DFT results

Formula, Space group, Method, Remark, Result
InB3N2P2, Pmm2, rev-vdW-DF2, -, cell volume 112.8 Å³; number of formula units Z 1
Fe2Ga2Te5, "P-3m1, trigonal", LDA, not the ground state; doubtful, cell volume 217.1 Å³; number of formula units Z 1; volume per atom 24.12 Å³
Bi, P63/mmc, PET-OMAD-S (machine-learned potential), -, cell volume (2 atoms) 60.09 Å³; volume per atom 30.04 Å³
ordered Cd0.5Zn0.5Se, "P3m1, trigonal", LDA, -, cell volume (4 atoms) 96.79 Å³
Cs2Ba8Pt3Au7, "Amm2, orthorhombic", PBE, -, cell volume 1384 Å³; number of formula units Z 2; volume per atom 34.61 Å³
Ti4Mo2TcAg, "P4mm, tetragonal", PBE, -, cell volume 128.9 Å³; number of formula units Z 1
Mo2WCo5Ni4, "Pmm2, orthorhombic", SevenNet-l3i5 (machine-learned potential), -, cell volume (12 atoms) 141.0 Å³
Y3Zr(PO4)4, "P1, triclinic", r2SCAN, -, cell volume 268.8 Å³; number of atoms in the cell 24
InGa2Al3N6, "P31m, trigonal", PBE, -, cell volume 141.9 Å³; number of formula units Z 1
Hf4Ge2CN, P-3m1, r2SCAN, -, cell volume 123.9 Å³; number of formula units Z 1
Li3AsI, "P6_3/mmc, hexagonal", r2SCAN+rVV10, -, cell volume 244.9 Å³; number of formula units Z 2; volume per atom 24.49 Å³
Mn3Ge, "R-3m, rhombohedral", r2SCAN, -, cell volume (hexagonal axes) 162.2 Å³; number of formula units Z 3
Pt4Ni, I4/m, EAM (force field), -, cell volume (Z = 2) 141.2 Å³
MgCdHg4O6, "P3m1, trigonal", MACE-MPA-0 (machine-learned potential), -, cell volume 207.4 Å³; number of atoms in the cell 12
KNaNb2O6, R3, r2SCANh, -, "cell volume (hexagonal axes, 30 atoms) 417.0 Å³"
potassium sodalite (K4Al3Si3O12Cl), -, r2SCAN, -, cell volume 800.9 Å³; number of formula units Z 2
MoRu4Ni3, Pmm2, r2SCAN+rVV10, -, cell volume 100.9 Å³; number of formula units Z 1
SnS2, "P2_1/c, monoclinic", HSE06+D3, -, cell volume 352.3 Å³; number of formula units Z 4
SrRuIrSi2, "I-4m2, tetragonal", MS2, -, cell volume (10 atoms) 176.5 Å³
CaC2, "I4/mmm, tetragonal", r2SCAN, -, cell volume (6 atoms) 95.40 Å³; volume per atom 15.90 Å³
tolovkite (IrSbS), "P2_13, cubic", LAK, -, cell volume 234.6 Å³; number of atoms in the cell 12; volume per atom 19.55 Å³
Fe3PdPtNi2, "P-1, triclinic", PBEsol, -, cell volume 171.1 Å³; number of atoms in the cell 14
Pu2Au3Al4Si2, "Cmmm, orthorhombic", r2SCAN, -, cell volume (22 atoms) 426.1 Å³
Nb2Pt3, "Immm, orthorhombic", r2SCAN, -, cell volume (10 atoms) 160.5 Å³